Simulation summary

Compound, Symmetry, Functional, Remark, Electron effective mass [m_0]
rhombohedral Cs1 F6 Ta1, #166, OFR2, doubtful, 7.57
monoclinic Er2 Ho1 Li3 Te6, #12, r2SCAN+rVV10, -, 0.39